First-principles data

1. Co$_{4}$LaB [P6/mmm]: DFT-r2SCAN magnetic moment per formula unit 4.3 μB
2. PbPdC$_{2}$O$_{6}$ [P$\bar{1}$]: B3LYP magnetic moment per formula unit 0.00 μB
3. IrSb$_{2}$O$_{6}$ [P4$_{2}$/mnm]: DFT-r2SCAN magnetic moment per formula unit 0.00 μB
4. V$_{3}$FeCa$_{4}$O$_{12}$ [P$\bar{1}$]: r2SCAN+U magnetic moment per formula unit 0.00 μB
5. post-perovskite PtCaO$_{3}$: DFT-r2SCAN magnetic moment per formula unit 0.00 μB
6. tetragonal Cr$_{5}$Si$_{3}$: rVV10 magnetic moment per formula unit 0.00 μB
7. columbite-type nickel(II) niobate: r2SCAN+U magnetic moment per formula unit 2.00 μB
8. Sn$_{6}$Fe$_{3}$Mn$_{3}$Er [P6mm]: DFT-r2SCAN (remark: 4f moments left out) magnetic moment per formula unit 0.00 μB
9. V$_{2}$GaCl$_{7}$ [R$\bar{3}$]: r2SCAN+rVV10 magnetic moment per formula unit 0.00 μB
10. Al$_{2}$Ni$_{6}$Dy$_{3}$ [Im$\bar{3}$m]: DFT-r2SCAN (remark: 4f moments left out) magnetic moment per formula unit 0.00 μB
11. PbRb$_{2}$S$_{2}$ [P2$_{1}$/c]: r2SCANh magnetic moment per formula unit 0.00 μB
12. C$_{14}$H$_{28}$Cu$_{2}$O$_{20}$ [P$\bar{1}$]: r2SCAN+rVV10 magnetic moment per formula unit 1.00 μB
13. GdCN2F [Cmcm]: M05-2X (remark: other calculations of this phase find no net moment) magnetic moment per formula unit 7.0 μB
14. Ir$_{3}$Rh$_{3}$Fe$_{2}$ [Pmmm]: DFT-r2SCAN magnetic moment per formula unit 0.00 μB
15. UFeGa5 [P4/mmm]: AM05 (remark: other calculations of this phase find no net moment) magnetic moment per formula unit 1.09 μB
16. GaPtLa$_{2}$ [Amm2]: DFT-r2SCAN magnetic moment per formula unit 0.00 μB
17. sulfur(II) fluoride [P4$_{1}$2$_{1}$2]: r2SCAN+D4 magnetic moment per formula unit 0.00 μB
18. RuCo$_{5}$Ge$_{2}$Si [Amm2]: DFT-HSE06 (remark: doubtful: it relaxed to a cell whose proportions differ from the given one's by over 8%; another spin order may be lower) magnetic moment per formula unit 8.47 μB
19. Ru3NbN4 [Pm-3m]: GAM (remark: doubtful; another spin order may be lower) magnetic moment per formula unit 2.46 μB
20. TaCrN$_{2}$ [R$\bar{3}$m]: DFT-r2SCAN (remark: other calculations of this phase find no net moment) magnetic moment per formula unit 1.98 μB
21. Cd$_{2}$Ni$_{3}$Si$_{3}$As$_{6}$ [I$\bar{4}$3m]: DFT-PBE magnetic moment per formula unit 0.00 μB
22. MgNi3F8 [R-3m]: DFT-HSE06 magnetic moment per formula unit 6.0 μB
23. cubic V$_{2}$FeO$_{4}$: revPBE+D3 (remark: D3 may have made this false) magnetic moment per formula unit 0.00 μB
24. iron monoxide [C2/m]: DFT-HSE06 magnetic moment per formula unit 0.00 μB